DFT results

HSE06+SOC gives conduction electrons in sodium tellurate(IV) in P2_1/c a S (600 K, doping 1e+18 cm⁻³) of -666 μV K⁻¹, a S (600 K, doping 1e+19 cm⁻³) of -468 μV K⁻¹, a S (600 K, doping 1e+20 cm⁻³) of -273 μV K⁻¹ and a S (600 K, doping 1e+21 cm⁻³) of -102 μV K⁻¹.

r²SCAN+SOC gives hole-type charge carriers in SnNaP in P6_3mc (remark: The undoped crystal's own electrons and holes change the coefficient by 10 μV/K or more up to 10¹⁹ per cm³ at 900 K, and the second set's often at heavier doping and lower temperature too. Those values hang on the gap, and on giving electrons and holes the same relaxation time. r2SCAN usually makes a gap too narrow. HSE06 gives these bands a gap of 1.04 eV) a S (600 K, doping 1e+18 cm⁻³) of 628 μV K⁻¹, a S (600 K, doping 1e+19 cm⁻³) of 432 μV K⁻¹, a S (600 K, doping 1e+20 cm⁻³) of 235 μV K⁻¹ and a S (600 K, doping 1e+21 cm⁻³) of 63 μV K⁻¹.

r²SCAN+SOC predicts that conduction electrons in SnBeAg2Se4 in I-4 (remark: The undoped crystal's own electrons and holes change the coefficient by 10 μV/K or more up to 10¹⁸ per cm³ at 900 K, and the second set's often at heavier doping and lower temperature too. Those values hang on the gap, and on giving electrons and holes the same relaxation time. r2SCAN usually makes a gap too narrow. HSE06 gives these bands a gap of 1.39 eV) has a S (600 K, doping 1e+18 cm⁻³) of -332 μV K⁻¹, a S (600 K, doping 1e+19 cm⁻³) of -156 μV K⁻¹ and a S (600 K, doping 1e+20 cm⁻³) of -76 μV K⁻¹.

r²SCAN+SOC predicts that electrons in Ba2NdNbO6 in Fm-3m has a S (600 K, doping 1e+18 cm⁻³) of -730 μV K⁻¹, a S (600 K, doping 1e+19 cm⁻³) of -532 μV K⁻¹, a S (600 K, doping 1e+20 cm⁻³) of -334 μV K⁻¹ and a S (600 K, doping 1e+21 cm⁻³) of -139 μV K⁻¹.

HSE06+SOC predicts that hole-type charge carriers in Na6Ge2S7 in C2/c (remark: The holes are so heavy that they may hop rather than move in bands, which the calculation assumes) has a S (600 K, doping 1e+18 cm⁻³) of 780 μV K⁻¹, a S (600 K, doping 1e+19 cm⁻³) of 582 μV K⁻¹, a S (600 K, doping 1e+20 cm⁻³) of 384 μV K⁻¹ and a S (600 K, doping 1e+21 cm⁻³) of 190 μV K⁻¹.

r²SCAN+SOC gives hole-type charge carriers in AlAgGeS4 in I-4 a S (600 K, doping 1e+18 cm⁻³) of 763 μV K⁻¹, a S (600 K, doping 1e+19 cm⁻³) of 564 μV K⁻¹, a S (600 K, doping 1e+20 cm⁻³) of 367 μV K⁻¹ and a S (600 K, doping 1e+21 cm⁻³) of 178 μV K⁻¹.

HSE06+SOC predicts that hole-type charge carriers in NbLi5O5 in C2/m has a S (600 K, doping 1e+18 cm⁻³) of 802 μV K⁻¹, a S (600 K, doping 1e+19 cm⁻³) of 604 μV K⁻¹, a S (600 K, doping 1e+20 cm⁻³) of 406 μV K⁻¹ and a S (600 K, doping 1e+21 cm⁻³) of 214 μV K⁻¹.

r²SCAN+SOC predicts that conduction electrons in scandium orthotantalate in C2/c has a S (600 K, doping 1e+18 cm⁻³) of -725 μV K⁻¹, a S (600 K, doping 1e+19 cm⁻³) of -527 μV K⁻¹, a S (600 K, doping 1e+20 cm⁻³) of -332 μV K⁻¹ and a S (600 K, doping 1e+21 cm⁻³) of -161 μV K⁻¹.